Computed values

Mn2FeS3 (space group P4/nmm), double counting: fixed, bands: pbesol, kelvin: 600
functional: PBEsol+DMFT at 600 K with a fixed double counting
magnetic ions' share of the states at the poorer edge of the gap by DMFT, taken as 0 if there is no gap or a wide band sets it: 0.00 %
mean lasting moment of the Mn atoms by DMFT: 4.46 μB

KNa2Sc2Se6Ti (space group P-3m1), double counting: fixed, bands: pbesol, kelvin: 600
functional: PBEsol+DMFT at 600 K with a fixed double counting
magnetic ions' share of the states at the poorer edge of the gap by DMFT, taken as 0 if there is no gap or a wide band sets it: 0.00 %

As4CoNi (space group P2/m)
functional: PBEsol+DMFT at 600 K with a fixed double counting
magnetic ions' share of the states at the poorer edge of the gap by DMFT, taken as 0 if there is no gap or a wide band sets it: 0.00 %

μ-Fe7Ta6
functional: r2SCAN+DMFT at 600 K with a fixed double counting
magnetic ions' share of the states at the poorer edge of the gap by DMFT, taken as 0 if there is no gap or a wide band sets it: 0.00 %

MnO4Ti2 (space group P41), u: 6.5, double counting: following, bands: pbesol, kelvin: 600
functional: PBEsol+DMFT at 600 K with U = 6.5 eV
magnetic ions' share of the states at the poorer edge of the gap by DMFT, taken as 0 if there is no gap or a wide band sets it: 88 %

B2Fe (space group Pmmn), double counting: fixed, bands: pbesol, kelvin: 600
functional: PBEsol+DMFT at 600 K with a fixed double counting
magnetic ions' share of the states at the poorer edge of the gap by DMFT, taken as 0 if there is no gap or a wide band sets it: 0.00 %

Co7Fe (space group Fm-3m)
functional: r2SCAN+DMFT at 600 K with a fixed double counting
magnetic ions' share of the states at the poorer edge of the gap by DMFT, taken as 0 if there is no gap or a wide band sets it: 0.00 %
mean lasting moment of the Fe atoms by DMFT: 1.70 μB

ORuZr6 (space group P-1)
functional: r2SCAN+DMFT at 600 K with a fixed double counting
magnetic ions' share of the states at the poorer edge of the gap by DMFT, taken as 0 if there is no gap or a wide band sets it: 0.00 %

Fe2Lu (space group P63/mmc)
functional: r2SCAN+DMFT at 600 K with a fixed double counting
magnetic ions' share of the states at the poorer edge of the gap by DMFT, taken as 0 if there is no gap or a wide band sets it: 0.00 %